Computed values

formula, space group, method, remark, result
La2LuGa4AlO12, I41/acd, DFT-r2SCAN, -, density 6.54 g/cm³; energy above competing phases 31 meV/atom; cohesive energy 5.95 eV/atom
GaSbSeS2, Cmc21, rev-vdW-DF2, -, density 4.41 g/cm³; energy above competing phases 48 meV/atom
RbSc2OTe2, P4/mmm, DFT-r2SCAN, -, density 4.65 g/cm³; energy above competing phases 23 meV/atom; cohesive energy 4.72 eV/atom; states at Fermi level 0.42 per eV per atom
NiCu2Zn2, Cmmm, DFT-r2SCAN, -, density 8.61 g/cm³
"HfO2-SiO2 glass (50 mol% SiO2, balance HfO2)", -, r2SCAN+rVV10, a learned potential made the glass, density 5.676 g/cm³; Young's modulus 101.618 GPa; mean coordination of the cations 5.039; mean bond length 1.901 Å; formation energy -3.291 eV/atom
ordered Sc2Se0.5S2.5, Pmmm, r2SCAN+rVV10, -, density 3.18 g/cm³; energy above competing phases 18 meV/atom; cohesive energy 5.65 eV/atom
U4Ru7Ge6, Im-3m, DFT-r2SCAN, -, density 12 g/cm³
amorphous As33Ge9Si9S39.7Se9.3, -, a learned potential, -, density 3.083 g/cm³; number density 34.473 atoms/nm³; mean coordination 2.695